At the DFT-PBEsol level, InN shows a unit-cell volume of 61.59 Å³, a number of formula units Z of 2 and a volume per atom of 15.40 Å³.
According to MACE-MPA-0 (machine-learned potential), ZrSi7C8 (P3m1) has a unit-cell volume (Z = 1) of 179.4 Å³.
According to MACE-MPA-0+D3(BJ) (machine-learned potential), InPTe (C2/m) has a unit-cell volume of 347.8 Å³, a number of formula units Z of 4 and a volume per atom of 28.98 Å³.
At the DFT (r2SCAN) level, Ga3N2As (P3m1) shows a unit-cell volume (6 atoms) of 88.60 Å³.
According to DFT-PBE, B2 CoAl (Pm-3m) has a unit-cell volume (2 atoms) of 23.17 Å³ and a volume per atom of 11.59 Å³.
According to DFT (LDA), W has a unit-cell volume (2 atoms) of 31.01 Å³.
According to BEEF-vdW, GaCuNi2 (I-4m2) has a unit-cell volume (8 atoms) of 96.18 Å³.
At the DFT (r2SCAN) level, FeCoRuGe (R3m) shows a unit-cell volume (hexagonal axes, Z = 3) of 150.2 Å³.
According to DFT (r2SCAN), Ga4In3SbAs6 (Cm) has a unit-cell volume (Z = 2) of 726.2 Å³.
According to r²SCAN+rVV10, BiHoSe3 (Pnma) has a unit-cell volume of 519.4 Å³ and a number of atoms in the cell of 20.
According to r²SCAN+rVV10, ScCuBaTe3 (Cmcm) has a unit-cell volume of 695.5 Å³ and a number of formula units Z of 4.
According to DFT (r2SCAN), CaSiF6 (Fm-3m) has a unit-cell volume (32 atoms) of 487.0 Å³.
At the r²SCAN+rVV10 level, Rh2I5Cl (Cc) shows a unit-cell volume of 992.3 Å³ and a number of formula units Z of 4.
At the DFT-PBEsol level, InLi2BS4 (Aem2) shows a unit-cell volume (32 atoms) of 596.0 Å³.
According to DFT-PBE, Cu2BaAs2 (I4/mmm) has a unit-cell volume (Z = 2) of 209.4 Å³.
At the DFT (r2SCAN) level, Be2Ge2PSb3 (C2) shows a unit-cell volume of 371.6 Å³, a number of formula units Z of 2 and a volume per atom of 23.22 Å³.
At the DFT-PBEsol level, Fe2CaOS2 (Pmmn) shows a unit-cell volume (Z = 2) of 197.9 Å³ and a volume per atom of 16.50 Å³.
At the HSEsol level, Ge5Si2C (Cmm2) shows a unit-cell volume (16 atoms) of 295.0 Å³.
According to DFT (LDA), ordered Hg0.4Zn0.6S (R3m) has a unit-cell volume (hexagonal axes, 30 atoms) of 628.7 Å³.
According to DFT-PBEsol, hexagonal La2O3 has a unit-cell volume of 79.82 Å³, a number of formula units Z of 1 and a volume per atom of 15.96 Å³.
At the PET-MAD-S 1.6 (machine-learned potential) level, CGe2Si5 (I-42m) shows a unit-cell volume (16 atoms) of 281.7 Å³.
At the hybrid DFT (HSE06) level, LiBiSi2O6 (C2/c) shows a unit-cell volume (40 atoms) of 471.2 Å³.
According to DFT (r2SCAN), Rb2PuB2O6 (R-3m) has a unit-cell volume (hexagonal axes) of 494.0 Å³ and a number of atoms in the cell of 33.
At the GFN1-xTB (tight binding) level, CSi5 (P3m1) shows a unit-cell volume of 109.8 Å³ and a number of atoms in the cell of 6.
At the r²SCAN+rVV10 level, LaH2 (P3m1) shows a unit-cell volume of 266.8 Å³ and a number of formula units Z of 6.
According to HSE03+SOC, Ta4CoSi (I422) has a unit-cell volume (12 atoms) of 188.0 Å³.
According to DFT (r2SCAN), AgY4Na3Se2S6 (R-3m) has a unit-cell volume (hexagonal axes) of 1107 Å³ and a number of atoms in the cell of 48.
At the DFT (r2SCAN) level, IrCo3 (C2/m) shows a unit-cell volume (Z = 4) of 189.8 Å³ and a volume per atom of 11.86 Å³.
At the r²SCANh level, SnTi15Sr8Ba8O48 (I4mm) shows a unit-cell volume of 1986 Å³ and a number of formula units Z of 2.
According to r²SCAN+rVV10, CuC (P-3m1) has a unit-cell volume of 800.8 Å³ and a number of formula units Z of 40.
According to PET-OMAD-S (machine-learned potential), ordered Sr3As1.5P0.5 (Cm) has a unit-cell volume (20 atoms) of 620.9 Å³.
According to DFT (r2SCAN), RuZnY2O6 (P212121) has a unit-cell volume (Z = 8) of 987.2 Å³ and a volume per atom of 12.34 Å³.